Calculated properties

Al<sub>2</sub>Ru [I4/mmm, tetragonal] by r²SCAN -> cell volume V (6 atoms) 82.32 Å³
Al<sub>2</sub>GaLa [Ama2, orthorhombic] by r²SCAN -> unit-cell volume (Z = 4) 354.2 Å³
VMn<sub>2</sub>O<sub>6</sub> [P4<sub>2</sub>/mnm, tetragonal] by r2SCAN+U -> conventional cell volume (18 atoms) 171.0 Å³
MgCdHg2Te4 [Pmm2] by PET-MAD-S 1.6+D3(BJ) (machine-learned potential) -> unit cell volume 274.5 Å³, number of atoms in the cell 8
LaLiF<sub>4</sub> [Amm2, orthorhombic] by r²SCAN -> conventional cell volume 175.4 Å³, number of formula units Z 2
tungsten phosphide [P-6m2, hexagonal] by PBEsol -> unit-cell volume 28.50 Å³, number of atoms in the cell 2, volume per atom 14.25 Å³
FeB [Pnma] by PBEsol -> unit cell volume (8 atoms) 61.68 Å³, volume per atom 7.710 Å³
Cd2InSn [P21/m] by r²SCAN -> volume of the conventional unit cell (Z = 2) 198.7 Å³, volume per atom 24.84 Å³
Co<sub>2</sub>NbSi<sub>2</sub> [I4/mmm, tetragonal] by rMS-RPBEl -> unit cell volume 126.1 Å³, number of formula units Z 2
PbHf<sub>5</sub>Se<sub>8</sub> [C2/m, monoclinic] by rVV10 -> unit cell volume 674.1 Å³, number of atoms in the cell 28
Fe<sub>2</sub>CaSrO<sub>6</sub> [P4/mmm, tetragonal] by PBE -> volume of the conventional unit cell 110.6 Å³, number of formula units Z 1
Ti<sub>2</sub>P<sub>3</sub> [P6<sub>3</sub>/mmc, hexagonal] by r²SCAN -> volume of the conventional unit cell (Z = 2) 172.9 Å³
Zr<sub>4</sub>HfSe<sub>10</sub> [R-3m, rhombohedral] by PBE -> volume of the conventional unit cell (hexagonal axes) 1067 Å³, number of formula units Z 3
Na<sub>5</sub>GeAs<sub>3</sub> [P2<sub>1</sub>/c, monoclinic] by r²SCAN -> unit cell volume 837.4 Å³, number of atoms in the cell 36, volume per atom 23.26 Å³
In2AlP2Sb [P3m1] by LDA -> cell volume V 155.5 Å³, number of atoms in the cell 6
BiSrS<sub>2</sub>F [P4/nmm, tetragonal] by rev-vdW-DF2 -> cell volume V (Z = 2) 228.6 Å³
PtRu [Pm-3m, cubic] by r²SCAN -> volume of the unit cell 29.48 Å³, number of atoms in the cell 2
W<sub>2</sub>O<sub>3</sub>Se<sub>3</sub> [Cmm2, orthorhombic] by PET-MAD-S 1.6 (machine-learned potential) -> volume of the conventional unit cell 444.8 Å³, number of formula units Z 2
GeSb<sub>2</sub>S<sub>4</sub> [I-4m2, tetragonal] by r²SCAN -> volume of the conventional unit cell (14 atoms) 321.7 Å³
SnY<sub>4</sub>SiS<sub>2</sub> [I-4m2, tetragonal] by HISS -> unit-cell volume 393.1 Å³, number of formula units Z 2
TaV3Cu2 [Pm] by PBEsol -> unit-cell volume 79.65 Å³, number of formula units Z 1
Sn<sub>2</sub>CoCu<sub>5</sub> [Pmm2, orthorhombic] by BLYP -> unit-cell volume 122.6 Å³, number of atoms in the cell 8
AlGa<sub>3</sub>N<sub>3</sub>As [Pm, monoclinic] by SOGGA11 -> cell volume V (8 atoms) 108.3 Å³
CrInNa<sub>2</sub>O<sub>4</sub> [P2/m, monoclinic] by r2SCAN+U -> conventional cell volume (Z = 1) 90.56 Å³, volume per atom 11.32 Å³